r2SCAN+U+rVV10 predicts that Rb2LiMnBr6 (space group P-3m1, #164) has an energy above hull of 16 meV/atom, a states at Fermi level of 0.20 per eV per atom, an unenhanced Sommerfeld coefficient of 4.8 mJ/(mol K²) and a density of 4.07 g/cm³.
r2SCAN+U gives AgCr3O8 (space group C2/m) a vibrational entropy (50 K) of 22 J/(mol K), a vibrational entropy (100 K) of 68 J/(mol K), a vibrational entropy (200 K) of 163 J/(mol K), a vibrational entropy (298 K) of 241 J/(mol K), a vibrational entropy (600 K) of 413 J/(mol K) and a vibrational entropy (1000 K) of 556 J/(mol K).
When NbCr2 (Fd-3m) is measured, the heat capacity is 17.464 cal/(mol K) (298 K) and the standard entropy is 83.7 J/(mol K) (cubic, 298 K). DFT (PBEsol) predicts that C15 NbCr2 (space group Fd-3m) has a lowest optical phonon at the zone centre (negative if imaginary) of 195.5 cm⁻¹, a mean linear thermal expansion coefficient at 300 K of 5.537 10⁻⁶/K, a mean Grüneisen parameter at 300 K of 1.423, a heat capacity at constant pressure at 300 K of 70.92 J/(mol K) and an entropy at 298.15 K of 82.44 J/(mol K).
Experimentally, Ba2Sb (La2Sb type, I4/mmm) has a density of 5.23 g/cm³ (X-ray diffraction). r2SCAN+rVV10 gives Ba2Sb (space group Cmcm) an energy above hull of 65 meV/atom, a cohesive energy of 3.47 eV/atom, a states at Fermi level of 0.28 per eV per atom, an unenhanced Sommerfeld coefficient of 2.01 mJ/(mol K²), a density of 4.92 g/cm³ and a formation energy with spin-orbit coupling of -1.059 eV/atom.
r2SCAN meta-GGA gives Ni12PtGe3 (space group P4/mmm, #123) an energy above hull of 34 meV/atom, a cohesive energy of 4.74 eV/atom, a states at Fermi level of 1.01 per eV per atom, an unenhanced Sommerfeld coefficient of 38.1 mJ/(mol K²), a density of 10.3 g/cm³ and a formation energy with spin-orbit coupling of -0.173 eV/atom.
PBEsol+DMFT predicts that YScIrNi (space group F-43m, #216) has an electronic heat capacity coefficient γ of 5.892 mJ/(mol K²).
r2SCAN meta-GGA gives Sr2Pd4GaSi3 (space group P-4m2) an energy above hull of 20 meV/atom, a cohesive energy of 4.43 eV/atom, a states at Fermi level of 0.49 per eV per atom, an unenhanced Sommerfeld coefficient of 11.5 mJ/(mol K²) and a density of 6.67 g/cm³.
PBEsol+DMFT gives PdNiAgIn2 (space group P3m1, #156) (P = 12 GPa) an electronic heat capacity coefficient γ of 6.270 mJ/(mol K²).